First-principles data

Formula	Space group	Theory	Result
Li3Ag6Au2	C2/m	PET-OMAD-S (machine-learned potential)	conventional cell volume 350.9 Å³; number of atoms in the cell 22; volume per atom 15.95 Å³
tetragonal Sc₃ZnGa₂	P4/mmm	DFT-HSE06	conventional cell volume (6 atoms) 112.4 Å³
tetragonal Ti₂Ni₃	I4/mmm	DFT-r2SCAN	conventional cell volume (Z = 2) 126.4 Å³
LiC	Immm	PET-MAD-S 1.6 (machine-learned potential)	conventional cell volume 94.05 Å³; number of atoms in the cell 8
tetragonal Ba₂MgS₂Br₂	I4/mmm	DFT-PBEsol	conventional cell volume 396.1 Å³; number of atoms in the cell 14
orthorhombic Pt₅Si₃	Pbam	BEEF-vdW	conventional cell volume (Z = 2) 249.2 Å³
tetragonal WSb₂O₆	P4₂/mnm	DFT-r2SCAN	conventional cell volume (18 atoms) 269.8 Å³
L12 NbRu₃	-	DFT-HSE06	conventional cell volume (4 atoms) 56.99 Å³; volume per atom 14.25 Å³
monoclinic ScGa₃O₆	Cm	MACE-MPA-0 (machine-learned potential)	conventional cell volume 231.0 Å³; number of formula units Z 2
orthorhombic Ba₂GaNbO₆	Pmm2	DFT-PBE	conventional cell volume (10 atoms) 136.5 Å³; volume per atom 13.65 Å³
ScZrCu2Ga2	P-6m2	r2SCAN+D3(BJ)+SOC	conventional cell volume 97.08 Å³; number of atoms in the cell 6
monoclinic AsFCl₂	Cm	rVV10	conventional cell volume 198.4 Å³; number of formula units Z 2; volume per atom 24.80 Å³
rhombohedral CsCuZrCl₆	R3m	r2SCAN+rVV10	conventional cell volume (hexagonal axes, 27 atoms) 804.3 Å³; volume per atom 29.79 Å³
tetragonal LaLuN₂	P4/mmm	MACE-MPA-0 (machine-learned potential)	conventional cell volume (Z = 1) 64.85 Å³
orthorhombic HfSi₃CGe₃	Pmm2	DFT-PBEsol	conventional cell volume (Z = 1) 155.6 Å³
AlGa3As4	Pm-3m	PET-OMAD-S (machine-learned potential)	conventional cell volume 148.1 Å³; number of formula units Z 1